When HfNb6Mo2 (C2/m) is calculated with DFT (r2SCAN), the DOS at the Fermi level (SOC included) is 1.07 per eV per atom.